First-principles data

PbPa2Se6 in P-31m / r²SCAN + SOC / spin-orbit-induced spin splitting in the valence band 0.00 meV / spin-splitting coefficient α_VB 0.00 eV Å / spin splitting Δ_CB 0.00 meV / spin-splitting strength α in the conduction band 0.00 eV Å
YB₆ in Pm-3m, cubic / vdW-DF3-opt2 / cell parameter a 4.078 Å [expt.: a = 4.07 Å (D2_1 (CaB6 type))]
CrF3 in P4/mbm / r²SCAN+U / Pugh's ratio B/G 1.41 / longitudinal acoustic velocity 6.60 km s⁻¹ / shear-wave speed c_s 3.99 km s⁻¹ / Debye-averaged speed of sound 4.41 km s⁻¹ / θ_Debye 556 K / minimum lattice thermal conductivity κ_min 1.5 W/mK
HfZrNi₂Au in Cmmm, orthorhombic / SCAN+rVV10 / calculated electronic band gap 0.00 eV
Mg₈Ga₃Sn₃ in P-1, triclinic / r²SCAN / plasma energy 5.27 eV / r.m.s. Fermi speed 7.80 ×10⁵ m/s / electrical resistivity times electron MFP 14.9 ×10⁻¹⁶ Ω m² / smallest principal plasma frequency 5.00 eV / Drude plasma energy (maximum over directions) 5.64 eV / product of resistivity and electron mean free path along the most favourable axis 13.5 ×10⁻¹⁶ Ω m²
Ag₂ScTi₂S₆ in P-31m, trigonal / r²SCAN + SOC / MAE density -0.026 MJ/m³ / E_MAE -0.017 meV per magnetic atom
YPdAs in Pnma, orthorhombic / HSE06 + SOC / Seebeck coefficient S (undoped, DOS scattering, 300 K) 15 μV/K / Seebeck coefficient S (undoped, DOS scattering, 600 K) 59 μV/K / Seebeck coefficient S (undoped, DOS scattering, 900 K) 72 μV/K
CsCuSe in Cmcm, orthorhombic / HSE06 / K_0 14 GPa
pyrophyllite dehydroxylate (Al₂Si₄O₁₁), +2.25% equibiaxial strain in (001), other strain components zero / r²SCAN+D3(BJ) / wavenumber of the lowest-lying optical phonon at the Brillouin zone centre (negative if imaginary) 93.75 1/cm
SrLaPt2As2 in P-3m1 / r²SCAN / median phonon energy weighted by contribution to the resistivity at 77 K 8.0 meV
Pd₅Au₆Sn in Immm, orthorhombic / r²SCAN / reflectance at a wavelength of 450 nm 53 % / reflectance at a wavelength of 550 nm 59 % / reflectance at a wavelength of 633 nm 64 % / reflectance at a wavelength of 650 nm 65 %
NaNO₂ in Imm2, orthorhombic / PBEsol / wavenumber of the lowest-lying optical phonon at the Brillouin zone centre (negative if imaginary) 125.9 1/cm